When Al₂CuTi (P4/mmm) is calculated with r²SCAN, the density of electronic states at ε_F is 0.43 per eV per atom.
We ran r²SCAN on ZnPdCaGe₂ (I4̄m2) and found that its density of electronic states at ε_F is 0.29 per eV per atom.
We ran r²SCAN on Zn₂Rh₃Ta (P4/mmm) and found that its density of electronic states at ε_F is 0.29 per eV per atom.
We ran r²SCAN on SrLa2Co (R-3m) and found that its density of electronic states at ε_F is 0.77 per eV per atom.
When In₂Mg₃Ca₃ (P6̄2m) is calculated with r²SCAN, the density of electronic states at ε_F is 0.50 per eV per atom.
We ran r²SCAN on PdY₆As₂Se₃ (C2/m) and found that its density of electronic states at ε_F is 0.49 per eV per atom.
We ran r²SCAN on InRh₂As (P2₁/c) and found that its density of electronic states at ε_F is 0.41 per eV per atom.
When NiAuS2 (P63/mmc) is calculated with r²SCAN, the density of electronic states at ε_F is 0.38 per eV per atom.
When LaYPdAu (Amm2) is calculated with r²SCAN, the density of electronic states at ε_F is 0.64 per eV per atom.
When Al₈La₃Ca (P3m1) is calculated with r²SCAN, the density of electronic states at ε_F is 0.55 per eV per atom.
When Re₃Tb₂Si₅ (P4/mnc) is calculated with r²SCAN, the density of electronic states at ε_F is 0.36 per eV per atom.
We ran r²SCAN on Ga₁₆Ru₇Zr₆ (Fm3̄m) and found that its density of electronic states at ε_F is 0.42 per eV per atom.
We ran r²SCAN on RhCoSc₂ (Fm3̄m) and found that its density of electronic states at ε_F is 0.27 per eV per atom.
When Mg14ZrMn (Amm2) is calculated with r²SCAN, the density of electronic states at ε_F is 0.40 per eV per atom.
When Fe₁₀Cr₂Y (Immm) is calculated with r²SCAN, the density of electronic states at ε_F is 0.51 per eV per atom.
We ran r²SCAN on Ag9ZnGa2 (P4/mmm) and found that its density of electronic states at ε_F is 0.30 per eV per atom.
When GaZr₄C₂As (P6̄m2) is calculated with r²SCAN, the density of electronic states at ε_F is 0.42 per eV per atom.
We ran r²SCAN on Sn₅Ir₃Ca₂ (Cmc2₁) and found that its density of electronic states at ε_F is 0.52 per eV per atom.
When Ga₂IrSr (R3̄m) is calculated with r²SCAN, the density of electronic states at ε_F is 0.37 per eV per atom.
We ran r²SCAN on Al₉NiEu (P6₃/mmc) and found that its density of electronic states at ε_F is 0.33 per eV per atom.
When InGd (P4/mmm) is calculated with r²SCAN, the density of electronic states at ε_F is 0.60 per eV per atom.
When Al₈Cu₃Ca₃ (C2/m) is calculated with r²SCAN, the density of electronic states at ε_F is 0.32 per eV per atom.
When Pd₂₁La₂Si₆ (Fm3̄m) is calculated with r²SCAN, the density of electronic states at ε_F is 0.46 per eV per atom.
When Ni₅Si₂ (C2/c) is calculated with r²SCAN, the density of electronic states at ε_F is 0.48 per eV per atom.